* cinnabar-phase CdTe: bond-order (force field) conventional cell volume 181.8 Å³, number of atoms in the cell 6
* La₂Pd₄GeSb₃ (P-4m2): mBEEF conventional cell volume 215.0 Å³, number of formula units Z 1